According to r2SCAN, Au5PdMg4 (P4/mmm, no. 123) has an energy above hull of 54 meV/atom, a cohesive energy of 3.33 eV/atom, a states at Fermi level of 0.31 per eV per atom, an unenhanced Sommerfeld coefficient of 7.3 mJ/(mol K²), a density of 11.46 g/cm³ and a formation energy with spin-orbit coupling of -0.532 eV/atom. At the r2SCAN level, Ti5Ge2Bi (I4/mcm, no. 140) shows an energy above hull of 45 meV/atom, a cohesive energy of 4.72 eV/atom, a states at Fermi level of 0.96 per eV per atom, an unenhanced Sommerfeld coefficient of 18.16 mJ/(mol K²), a density of 7.11 g/cm³ and a formation energy with spin-orbit coupling of -0.525 eV/atom. At the r2SCAN level, PdAgSn (P4/nmm) shows an energy above hull of 122 meV/atom, a cohesive energy of 3.62 eV/atom, a states at Fermi level of 0.35 per eV per atom, an unenhanced Sommerfeld coefficient of 2.49 mJ/(mol K²), a density of 10.02 g/cm³ and a formation energy with spin-orbit coupling of -0.208 eV/atom. At the r2SCAN level, Pd2Sn in which antimony replaces 1 of 8 tin atoms shows a volume change on forming from the elements of -12.59 %, a heat of formation of -0.5561 eV/atom and an energy above competing phases of 0.0067 eV/atom.